DFT results

Cd3SeC3 [P-6m2, #187] | revTPSS | cell volume 115.9 Å³ | number of formula units Z 1